Calculated properties

Hf5Sn4 in P63/mcm was studied in r2SCAN, for its lowest face, where its surface energy equals 1.37 J/m² and its work function equals 4.19 eV.